Computed values

r2SCAN gives Zr4CoAg (P4/mcc) a net magnetic moment μ of 0.00 μ_B/atom.

r2SCAN gives tetragonal Y<sub>2</sub>Co<sub>3</sub>P<sub>4</sub> (yttrium cobalt phosphide) (#115) a net magnetic moment μ of 0.08 μ_B/atom.

HSEsol gives o-Fe<sub>7</sub>C<sub>3</sub> (#62) a net magnetic moment μ of 1.87 μ_B/atom.

r2SCAN predicts that trigonal Mg<sub>2</sub>B (magnesium boride) (#164) has a net magnetic moment μ of 0.00 μ_B/atom.

r2SCAN+rVV10 predicts that V2O5 (Fdd2) has a net magnetic moment μ of 0.00 μ_B/atom.

r2SCAN gives monoclinic Mn-Pd-Au compound MnPd<sub>2</sub>Au<sub>2</sub> (#12) a net magnetic moment μ of 0.00 μ_B/atom.

r2SCAN gives orthorhombic Fe<sub>2</sub>Al<sub>2</sub>Si<sub>3</sub> (iron aluminum silicide) (#63) (remark: the magnetic order is undecided) a net magnetic moment μ of 0.00 μ_B/atom.

r2SCAN predicts that rhombohedral Hf-Nb-Co compound HfNb<sub>2</sub>Co<sub>9</sub> (#166) has a net magnetic moment μ of 1.14 μ_B/atom.

HSE06 predicts that orthorhombic Cr<sub>3</sub>Fe<sub>3</sub>Ir<sub>2</sub>N<sub>2</sub> (chromium iron iridium nitride) (#69) has a net magnetic moment μ of 2.22 μ_B/atom.

r2SCAN+rVV10 gives rhombohedral ordered IrTe<sub>1.5</sub>Se<sub>1.5</sub> (#148) a net magnetic moment μ of 0.00 μ_B/atom.

r2SCAN predicts that tetragonal Sr<sub>2</sub>Mn<sub>3</sub>Bi<sub>2</sub>O<sub>2</sub> (strontium manganese bismuth oxide) (#139) has a net magnetic moment μ of 0.00 μ_B/atom.

r2SCAN predicts that orthorhombic NaRuO<sub>3</sub> (sodium ruthenium oxide) (#63) has a net magnetic moment μ of 0.00 μ_B/atom.

r2SCAN+rVV10 gives triclinic Co<sub>2</sub>B<sub>2</sub>O<sub>3</sub>Se<sub>3</sub> (#1) (remark: the magnetic order is undecided) a net magnetic moment μ of 0.02 μ_B/atom.

r2SCAN+U gives monoclinic Fe<sub>2</sub>ZrF<sub>8</sub> (iron zirconium fluoride) (#12) a net magnetic moment μ of 0.00 μ_B/atom.

WC predicts that tetragonal Ni-Ag compound Ni<sub>5</sub>Ag<sub>4</sub> (#139) (at the lattice parameters of Pd<sub>5</sub>Ag<sub>4</sub>) has a net magnetic moment μ of 0.32 μ_B/atom.

BEEF-vdW gives Ba3Ni2O5 (Cmmm) a net magnetic moment μ of 0.08 μ_B/atom.

r2SCAN gives rhombohedral UHfNb<sub>2</sub>C<sub>4</sub> (uranium hafnium niobium carbide) (#160) (remark: the magnetic order is undecided) a net magnetic moment μ of 0.18 μ_B/atom.

r2SCAN gives tetragonal Nb<sub>2</sub>VGe<sub>2</sub> (niobium vanadium germanide) (#127) a net magnetic moment μ of 0.18 μ_B/atom.

r2SCAN predicts that orthorhombic MnFeIrGe (manganese iron iridium germanide) (#31) has a net magnetic moment μ of 0.00 μ_B/atom.

r2SCAN gives orthorhombic ordered NiSe<sub>0.5</sub>S<sub>0.5</sub> (#35) a net magnetic moment μ of 0.00 μ_B/atom.

r2SCANh gives triclinic Sc<sub>3</sub>AlTa<sub>4</sub>O<sub>16</sub> (scandium aluminum tantalum oxide) (#2) a net magnetic moment μ of 0.00 μ_B/atom.

HSE06 predicts that wurtzite cobalt monoxide has a net magnetic moment μ of 0.00 μ_B/atom.

r2SCAN predicts that orthorhombic TlTaWO<sub>6</sub> (thallium tantalum tungsten oxide) (#46) has a net magnetic moment μ of 0.00 μ_B/atom.

PBEsol predicts that EuPt (Cmcm) has a net magnetic moment μ of 3.40 μ_B/atom.

r2SCAN+U+rVV10 predicts that monoclinic FrKMnCl<sub>4</sub> (francium potassium manganese chloride) (#11) has a net magnetic moment μ of 0.00 μ_B/atom.

TM predicts that tetragonal PbSnCo<sub>2</sub>Mn<sub>2</sub>Zr<sub>2</sub> (#115) (1/1 superlattice) (remark: not the ground state; doubtful: the cells may be in different spin or electronic states, so their differences needn't come from the stated change) has a net magnetic moment μ of 1.02 μ_B/atom.

r2SCAN predicts that hexagonal Y<sub>4</sub>ZnN<sub>3</sub> (yttrium zinc nitride) (#194) has a net magnetic moment μ of 0.08 μ_B/atom.

HISS gives trigonal Mn<sub>3</sub>HgSe<sub>3</sub>Te (#156) (ferromagnetic (11-20) planes stacked antiferromagnetically) a net magnetic moment μ of 0.00 μ_B/atom.

r2SCAN+U gives monoclinic Mn<sub>2</sub>Na<sub>3</sub>SbO<sub>6</sub> (#12) a net magnetic moment μ of 0.00 μ_B/atom.

r2SCAN predicts that tetragonal La<sub>2</sub>VPt<sub>3</sub>Ge<sub>4</sub> (lanthanum vanadium platinum germanide) (#115) has a net magnetic moment μ of 0.00 μ_B/atom.

r2SCAN predicts that B2 MnNi (#221) has a net magnetic moment μ of 2.42 μ_B/atom.

r2SCAN+U predicts that rhombohedral PaV<sub>3</sub>O<sub>6</sub> (protactinium vanadium oxide) (#146) has a net magnetic moment μ of 0.20 μ_B/atom.